DFT results

- Ti2Ge3Si (Amm2, no. 38), spin-orbit: if heavy: r2SCAN with the coupling to phonons γ (r2SCAN, with SOC correction if any) 4.16 mJ/(mol K²)